Simulation summary

ZnO (space group F-43m), +2.25% biaxial strain in the (001) plane; PBEsol; speed of sound (shear waves, polycrystal): 2.625 km s⁻¹; Debye temperature from elastic wave velocities: 386.4 K; vs expt.: unstrained ZnO (wurtzite, P63mc): transverse speed of sound = 2945 m/s, Debye temperature = 400 K (300 K)